Simulation summary

- Ti3PtSi4 (titanium platinum silicide) [Pm]: PET-OMat-S (machine-learned potential) unit cell volume (Z = 1) 119.8 Å³
- CdTe2 (cadmium telluride) [Pa-3]: DFT-LDA unit cell volume 350.0 Å³, number of atoms in the cell 12
- Zn2AuGe (zinc gold germanide) [F-43m]: GGA-PBEsol unit cell volume 263.0 Å³, number of formula units Z 4
- niobium phosphide [I41md]: PET-OMat-S (machine-learned potential) unit cell volume (Z = 4) 129.2 Å³, volume per atom 16.15 Å³
- BeCd3Te4 [I-42m]: PET-OMAD-S (machine-learned potential) unit cell volume (16 atoms) 490.6 Å³
- AcRa2SbO6 [P-3m1]: r2SCANh unit cell volume (10 atoms) 212.4 Å³
- B2AsN [R3m]: r2SCAN+SOC unit cell volume (hexagonal axes) 234.0 Å³, number of formula units Z 6
- SnZn8Sr4GeSi6 [I-42m]: r²SCAN unit cell volume (40 atoms) 795.3 Å³
- Nb2Po4OCl10 [P-1]: r2SCAN+rVV10 unit cell volume (17 atoms) 476.2 Å³
- Y4ScAl5 intermetallic [P4/mmm]: GGA-PBEsol unit cell volume (10 atoms) 218.4 Å³
- Sr2CoMoO6 (strontium cobalt molybdenum oxide) [P-1]: r2SCAN+U unit cell volume (Z = 1) 123.8 Å³
- Tl4RuO4 (thallium ruthenium oxide) [C2/m]: r²SCAN unit cell volume 376.6 Å³, number of atoms in the cell 18